First-principles data

We ran r²SCAN on Ga4AlAs3N2 in #5 and found that its cell volume (Z = 2) is 343.4 Å³.

We ran HSE on yellow indium monochloride and found that its cell volume (64 atoms) is 1986 Å³.

We ran r2SCAN+U on BaFeF4 in #140 and found that its cell volume is 408.2 Å³ and its number of formula units Z is 4.

We ran SevenNet-l3i5 (machine-learned potential) on ZrTiN2O in #9 and found that its cell volume (20 atoms) is 237.9 Å³.

We ran r2SCAN+rVV10 on AcCu2Si2 in #139 and found that its cell volume is 179.6 Å³ and its number of formula units Z is 2.

We ran GGA-PBEsol on IrO2 in P42/mnm and found that its cell volume (Z = 2) is 63.65 Å³.

When Zn6S2Te3Se in #1 is calculated with r²SCAN, the cell volume (12 atoms) is 291.3 Å³.

When NaAg3ZrSe2S2 in Cmm2 is calculated with r2SCAN+rVV10, the cell volume (Z = 2) is 466.0 Å³.

We ran r²SCAN on Ba7(BO3)3(PO4)Te in P63mc and found that its cell volume is 850.5 Å³ and its number of formula units Z is 2.

When TaVTi4Ga2 in #139 is calculated with GGA-PBEsol, the cell volume is 246.9 Å³ and the number of formula units Z is 2.

We ran r²SCAN on Y4Zr5W2C8 in C2/m and found that its cell volume is 582.5 Å³, its number of atoms in the cell is 38 and its volume per atom is 15.33 Å³.

When InScAsI in P-6m2 is calculated with rev-vdW-DF2, the cell volume (8 atoms) is 258.3 Å³.